compound & space group & functional & result \\
\hline
GeO$_2$ & No. 20 & LDA & unit-cell volume 354.7 Å³; number of atoms in the cell 24 \\
LiNb$_7$O$_{12}$ & No. 14 & r²SCAN & volume of the conventional unit cell (80 atoms) 1011 Å³ \\
Sc$_3$Cu$_3$Sb$_4$ & No. 220 & r²SCAN & unit cell volume (Z = 4) 799.6 Å³ \\
FeO$_2$ & No. 14 & r2SCAN+U & cell volume (12 atoms) 130.9 Å³ \\
TiAs & No. 216 & PBE & cell volume V 191.6 Å³; number of formula units Z 4 \\
BaCaBiH & No. 187 & LAK & unit cell volume (Z = 1) 122.7 Å³ \\
YBiO$_4$ & No. 141 & PBE & cell volume V (Z = 4) 383.7 Å³ \\
CdMoTeO$_6$ & No. 113 & PBE & volume of the unit cell (18 atoms) 270.5 Å³ \\
Cd$_2$Zn$_4$S$_3$Se$_3$ & No. 8 & Stillinger-Weber (force field) & volume of the conventional unit cell 549.2 Å³; number of atoms in the cell 24 \\
Li3V3S5Se & Cm & PBEsol & volume of the conventional unit cell 354.7 Å³; number of formula units Z 2 \\
Y2GaPb5 & P4/mmm & r²SCAN & unit cell volume (Z = 1) 217.7 Å³ \\
NbWTe4 & P-6m2 & rVV10 & unit cell volume 164.1 Å³; number of formula units Z 1 \\